Simulation summary

Formula	Symmetry	Case	Method	Remark	Result
tetragonal CuMnAs	P4/nmm	-3% biaxial strain in the (001) plane, other dimensions held	CHGNet 0.3.0 (machine-learned potential)	not the ground state	E_strain 10.51 meV per atom; mean in-plane stress (negative in compression) -2.771 GPa
tetragonal V₄CrFe	P4/mmm	+2% biaxial strain in the (001) plane	PET-OMAD-S (machine-learned potential)	-	E_strain 11.29 meV per atom; mean in-plane stress (negative in compression) 7.374 GPa
tetragonal SnC	P4₂/mnm	+0.5% uniaxial strain along [001]	rev-vdW-DF2	-	E_strain 0.293 meV per atom; uniaxial stress (tension positive) 1.150 GPa
trigonal CsHgGaF₆	P312	+3% shear strain between [11-20] and [1-100]	GGA-PBEsol	-	E_strain 0.474 meV per atom; shear component of the stress tensor 0.242 GPa
rhombohedral Li₃MoO₃F₃	R3	+2% biaxial strain in the (0001) plane	r²SCAN+SOC	-	E_strain 3.615 meV per atom; mean in-plane stress (negative in compression) 2.745 GPa
Pb4CdS4Te	I4/m	-0.5% uniaxial strain along [100]	GGA-PBEsol	-	E_strain 0.175 meV per atom; uniaxial stress (tension positive) -0.386 GPa
orthorhombic HfPdSi	Pnma	+3% biaxial strain in the (001) plane	GGA-PBEsol	-	E_strain 27.18 meV per atom; mean in-plane stress (negative in compression) 8.834 GPa
zinc-blende GaN	-	+1.6% uniaxial strain along [110]	GFN1-xTB (tight binding)	-	E_strain 1.466 meV per atom; uniaxial stress (tension positive) 2.252 GPa
rhombohedral Hg₂Zn₅S₅Se₂	R3m	-0.8% biaxial strain in the (0001) plane	MACE-MPA-0 (machine-learned potential)	-	E_strain 1.048 meV per atom; mean in-plane stress (negative in compression) -0.920 GPa
tetragonal CSi₇	P4̄m2	+3% uniaxial strain along [110], other dimensions held	MACE-MPA-0 (machine-learned potential)	-	E_strain 5.535 meV per atom; uniaxial stress (tension positive) 3.323 GPa
GaAl5As6	Pmm2	+2.4% biaxial strain in the (001) plane	DFT-LDA	-	E_strain 8.604 meV per atom; mean in-plane stress (negative in compression) 2.513 GPa
tetragonal K₂TeBr₄I₂	I4/m	-3% biaxial strain in the (001) plane	PET-MAD-S 1.6 (machine-learned potential)	-	E_strain 3.897 meV per atom; mean in-plane stress (negative in compression) -0.632 GPa